DFT results

TaNb<sub>4</sub>Sb<sub>4</sub> [#87] by r2SCAN -> Fermi-level DOS including spin-orbit effects 0.42 per eV per atom
MgSnGe2Cl8 [P-1] by r2SCAN+rVV10 -> energy above the convex hull 65 meV per atom, atomization energy per atom 3.27 eV atom⁻¹, theoretical density 3.00 g/cc, ΔE<sub>f</sub> with SOC -1.275 eV atom⁻¹
RbLiCrTe<sub>3</sub> [#11] by r2SCAN+rVV10 -> Fermi-level DOS including spin-orbit effects 0.27 per eV per atom
PtSn<sub>2</sub>/Ge(110) Schottky junction by r2SCAN -> interfacial energy σ 0.71 J/m^2
LaFe<sub>2</sub>Al<sub>2</sub>B [#123] by r2SCAN -> electric field gradient V<sub>zz</sub> at La -10.0 ×10²¹ V/m², (V<sub>xx</sub> − V<sub>yy</sub>)/V<sub>zz</sub> at the La site 0.13, La NQCC (absolute value) 49.8 MHz, max. NQR freq. (La) 10.7 MHz, electric field gradient V<sub>zz</sub> at Fe -3.83 ×10²¹ V/m², (V<sub>xx</sub> − V<sub>yy</sub>)/V<sub>zz</sub> at the Fe site 0.39
Sc<sub>4</sub>HfIn<sub>5</sub> [#123] by r2SCAN -> ħω_p (intraband, unscreened) 3.62 eV, smallest principal Drude plasma energy ħω_p 2.32 eV, energy of the lowest plasmon mode 13.38 eV, total solar absorptance of an opaque surface 47 %, visible light transmittance of a 10 nm film 26 %, hyperbolic window width 0.00 eV
CdSc4C2S [P-6m2] by PBEsol (remark: without LO-TO splitting) -> highest Γ-point phonon frequency 542 cm^-1
Sr<sub>2</sub>AlGeP [#11], Sr vacancy, atomic position 2e: 0.18, 0.25, 0.4 by r2SCAN+rVV10 with HSE06 band edges -> (0/−2) level relative to the valence band maximum 0.20 eV, (0/−2) level's depth below the conduction band minimum 0.49 eV
K<sub>7</sub>AgCa<sub>8</sub>Bi<sub>8</sub>Cl<sub>48</sub> [#147] by HSEsol -> calculated band gap E<sub>g</sub> 4.74 eV
SrCa3Co [P21/m] by r2SCAN -> volume per atom 38.5 Å3/atom
C<sub>6</sub>H<sub>6</sub>CdN<sub>10</sub>O<sub>2</sub>S [#2], (102) slab, N termination above C<sub>2</sub>H<sub>2</sub>N, from the bulk band edges by HSE06 -> E<sub>vac</sub> − E<sub>CBM</sub> 2.71 eV
Ag2MgSiTe4 [I-4], temperature: 600, bands: hse06, carriers: electrons, doping: 19 by perturbation theory (r2SCAN) -> ε<sub>∞</sub> used in AMSET 7.9